compound; space group; system; theory; remark; result
cubic EuPb₃; Pm-3m; -; r2SCAN; -; "mean Bader charge on europium atoms 1.22 e; mean Bader charge on lead atoms -0.41 e"
tetragonal zircon BiVO₄; I4₁/amd; +1.6% (100) biaxial strain, out-of-plane dimension fixed; HSE06; -; "calculated minimum vertical band gap 4.014 eV; strain energy per atom 6.824 meV per atom; mean in-plane stress σ∥ (positive = tensile) 4.552 GPa"
tetragonal Mg₈Ag; I4/mmm; -; r2SCAN; -; formation enthalpy -0.02 eV atom⁻¹
hexagonal WSe₂ (0001); P-6m2; outermost layer Se, subsurface W, Se, Se, W, Se and Se; r2SCAN+rVV10; -; surface energy per unit area 0.13 J/m^2
trigonal HgGeS; P3m1; under biaxial strain of -2.4% in the (0001) plane; HSE06; -; calculated band-gap energy 0.66 eV
monoclinic Lu₂O₂Te; P2₁/m; -; PBEsol; -; formation enthalpy -2.94 eV atom⁻¹
tetragonal ScZrV₂Bi₂; I4mm; -; PBEsol; -; bulk modulus B0 104 GPa
MgCdTe2; Pmc21; -; r2SCAN+rVV10 shifted to the HSE06 gap; -; "calculated excess of the optical onset over the energy gap 0.05 eV; direct-transition absorption onset at α = 10 × 10⁴ cm⁻¹ 3.42 eV; coefficient of direct absorption for 589 nm light 0.00 per μm; η_max of an ideal 0.5 μm thick solar cell (direct transitions only) 12.9 %"
rhombohedral Mg₃Ir₂In₂; R-3m; -; r2SCAN; -; "mean Bader charge on magnesium atoms 1.57 e; mean Bader charge on iridium atoms -2.47 e; mean Bader charge on indium atoms 0.11 e"
trigonal Mg₇In₂; P-31m; -; r2SCAN; -; "interband part of Im ε(ω) at a photon energy of 3 eV 3.0; interband part of Im ε(ω) at a photon energy of 5 eV 0.74"
monoclinic Ca(N₂H₄)₂(BH₄)₂; C2/m; -; r2SCAN+rVV10; -; "nearest-neighbour N–H distance 1.02 Å; nearest-neighbour B–H distance 1.22 Å; nearest-neighbour Ca–H distance 2.35 Å"
orthorhombic TaRuCuPt; Pmmm; -; r2SCAN; -; mean atomic volume 14.4 Å³/atom
monoclinic CaAl₂O₄; P2₁/m; N substitutional on O, crystallographic site 2e at (0.14, 0.25, 0.07), synthesis conditions most favoring the defect; r2SCAN with HSE06 band edges; further charges may be stable; "defect formation energy ΔHD,q (q = +2, EF = EV) 1.22 eV; defect formation energy ΔHD,q (q = +1, EF = EV) 1.55 eV; defect formation energy ΔHD,q (q = 0, EF = EV) 2.59 eV; defect formation energy ΔHD,q (q = -1, EF = EV) 4.99 eV"
Sn3GeTe4; P2/c; +3% uniaxial strain along [001]; r2SCAN; -; "optical reflectivity at a wavelength of 589 nm 70.89 %; optical constant n at 589 nm 3.447; imaginary part of the refractive index at 589 nm 5.252; optical constant n at 193 nm 1.335; imaginary part of the refractive index at 193 nm 1.706"
tetragonal Na₆PbO₅; I4mm; -; r2SCAN; -; "max. EO coefficient rij 3.79 pm/V; largest product of the cubed refractive index and the Pockels coefficient 22.0 pm/V; largest n³r divided by the dielectric constant along the field 2.55 pm/V"
Ba2GaGeN; P21/m; (001) surface; r2SCAN+rVV10; -; surface energy per unit area 0.66 J/m^2